{"compound": "Sc4BAs2", "space_group": "I4/mmm", "method": "SCAN+rVV10", "conventional cell volume [Å³]": 272.8, "number of atoms in the cell": 14, "volume per atom [Å³]": 19.49}